Crystal, Symmetry, Method, ε_2^inter(0.5 eV), ε_2^inter(0.75 eV), ε_2^inter(1 eV), ε_2^inter(1.25 eV), ε_2^inter(1.5 eV), ε_2^inter(2 eV)
Ca3Pd7Al2, R-3m, r2SCAN, 79, 71, 36, 29, 22, 14